{"compound": "AgMg₂AlS₄", "space_group": "I4̄2m", "method": "r²SCAN shifted to the HSE06 gap", "onset of direct absorption at 1 per μm [eV]": 3.86, "calculated onset above band gap [eV]": 0.32, "onset of direct absorption at 10 per μm [eV]": 4.64, "direct absorption at 589 nm [per μm]": 0.00, "efficiency of an ideal solar cell 0.5 μm thick by direct absorption [%]": 0.2}
{"compound": "KGaTi2O6", "space_group": "C2/c", "method": "r²SCAN shifted to the HSE06 gap", "onset of direct absorption at 1 per μm [eV]": 5.18, "calculated onset above band gap [eV]": 0.02, "onset of direct absorption at 10 per μm [eV]": 5.35, "direct absorption at 589 nm [per μm]": 0.00, "efficiency of an ideal solar cell 0.5 μm thick by direct absorption [%]": 0.0}